Pb4HfTi3O12 (lead hafnium titanium oxide) [R-3m] by DFT-HSE06 => total magnetic moment 0.00 μB/formula unit
Sr-Zr-Ni compound SrZrNi10 [P6/mmm] by DFT-PBEsol (remark: another spin order may be lower) => total magnetic moment 3.04 μB/formula unit
Rb2HgF4 (rubidium mercury fluoride) [I4/mmm] by DFT-r2SCAN => net moment per formula unit 0.00 μB
Ti2Mn2Co2GeSi [P-4m2] by DFT-r2SCAN => total spin moment per formula unit 0.00 μB
Cs3Ac3PaS8 (cesium actinium protactinium sulfide) [R-3m] by r2SCAN+rVV10 => total spin moment 1.00 μB/formula unit
Sr16V7WO32 (strontium vanadium tungsten oxide) [P4/mmm] by r2SCAN+U (remark: the magnetic order is undecided) => magnetic moment 1.00 μB per formula unit
Ba2ZrFeO6 [Fm-3m] by MS-B86bl (remark: other calculations of this phase find no net moment) => total spin moment per formula unit 2.0 μB
Co4Al3Si (cobalt aluminum silicide) [R3] by DFT-PBE (remark: another spin order may be lower) => magnetic moment 1.60 μB/formula unit